DFT results

Formula	Symmetry	System	Functional	Remark	Substitution energy E_sub [eV]
Ge3 Ni1 Y2	P6/mmm, no. 191	Zn_{Ni} center, 1 in 4	r2SCAN	doubtful	1.15
Mn1 Ni5 P1	P4/mmm, no. 123	Pt_{Ni} center (11-fold site), 1 in 20	BEEF-vdW	doubtful: it includes the strain energy of another functional's geometry	-0.05
Au1 In1 Sn1	F-43m, no. 216	Ga_{In} center, 1 in 8	SG4	doubtful: it includes the strain energy of another functional's geometry	0.08
FeSi-type PdAl	-	Li_{Pd} center, 1 in 16	r2SCAN	doubtful	1.25